Calculated properties

With r2SCAN+rVV10, we obtain for RbGaBr3 [P21/c] an energy above hull of 0.0 meV/atom, a cohesive energy of 3.05 eV/atom and a density of 3.76 g/cm³. Calculations on BiCdInCl6 [P-31c] with r2SCAN+rVV10 shifted to the HSE06 gap yield a refractive index at long wavelengths of 2.00, an electronic permittivity of 4.01, a refractive index at 589 nm of 2.09, a birefringence at long wavelengths of 0.010, a birefringence at 589 nm of 0.006 and a Abbe number of 15. With r2SCAN, we obtain for BaIrZn3 [Pm-3m] a shear modulus of 27.3 GPa, a Young's modulus of 73.2 GPa, a Poisson ratio of 0.34, a density of 7.56 g/cm³, a hydrostatic bulk modulus of 76.4 GPa and a universal anisotropy index of 6.9. Calculations on Fe7Si4O16 [P21/c] with r2SCAN+U yield a magnetic moment of 0.0 μB per atom. Calculations on Nd2Cu2Cd [Cmmm] with r2SCAN yield a field gradient Vzz (Cu) of 5.49 ×10²¹ V/m², a field gradient's asymmetry (Cu) of 0.13, a quadrupole coupling size (Cu) of 29.2 MHz, a highest NQR line (Cu) of 14.6 MHz, a field gradient Vzz (Cd) of -8.54 ×10²¹ V/m² and a field gradient's asymmetry (Cd) of 0.71. Calculations on Tl2B4O7 [P-1] with r2SCAN shifted to the HSE06 gap yield a refractive index at long wavelengths of 1.84, an electronic permittivity of 3.37, a refractive index at 589 nm of 1.88, a birefringence at long wavelengths of 0.070, a birefringence at 589 nm of 0.075 and a Abbe number of 27. With r2SCAN, we obtain for the NdMg2Ag(311) surface [Fm-3m] a surface energy of 0.9 J/m². Calculations on the (111) surface of La3Os2O10 [C2/m] (ending in half a plane of O over O, La, OsO, O and O, from the bulk band edges) with HSE06 yield a surface electron affinity of 4.6 eV. Calculations on cesium iron(III) diphosphate [P21/c] with r2SCAN+U shifted to the HSE06 gap yield an onset of direct absorption at 1 per μm of 4.02 eV, a computed onset above band gap of 0.07 eV, an onset of direct absorption at 10 per μm of 4.25 eV, a direct absorption at 589 nm of 0.00 per μm and an efficiency of an ideal solar cell 0.5 μm thick by direct absorption of 0.0 %. With an optimally tuned hybrid (PBE-based, with a spin-orbit correction), we obtain for Sr2Ge3O8 [C2/m] a computed excess of the least direct gap over the band gap, by the optimally tuned hybrid of 0.33 eV. With r2SCAN, we obtain for PdZn2Al [P4/mmm] a states at the Fermi level per eV per atom of its element (Pd 4d) of 0.11, a states at the Fermi level per eV per atom of its element (Zn 3d) of 0.007 and a states at the Fermi level per eV per atom of its element (Al 3p) of 0.36. With PBEsol, we obtain for Mg3Te2S [Cc] ((001) biaxial strain, ε = -0.75%) a lowest optical phonon at the zone centre (negative if imaginary) of 40.30 cm⁻¹, a mean electronic relative permittivity of 5.309 and a long-wavelength refractive index (mean over directions) of 2.304. Calculations on Bi incorporated on the Fe sublattice in L21 Co2FeSi (25% Bi substitution) with mTASK yield a density of states within about 0.4 eV of the Fermi level of 0.215 states/eV per atom, a spin polarisation near the Fermi level of 13.64 %, a net spin moment of the cell of 20.94 μB and a largest spin moment on one atom of 3.283 μB. Calculations on TiPt9In2 [P4/mmm] with r2SCAN yield a reflectance (450 nm) of 62 %, a reflectance (550 nm) of 67 %, a reflectance (633 nm) of 63 % and a reflectance (650 nm) of 63 %. Calculations on the neutral Cs vacancy (16-fold site) in Cs4BeP2 [R-3m] (28 atoms per supercell, pure elements as reference) with PBEsol yield a formation energy of 1.6 eV. Calculations on F at an interstitial site in AgSn2Sb3 [Cc] with r2SCAN yield a binding energy of one added F atom of 2.93 eV, a volume that one added F atom takes up of -1.9 Å³ and a change of the cell's net moment with one F atom added of 0.00 μB.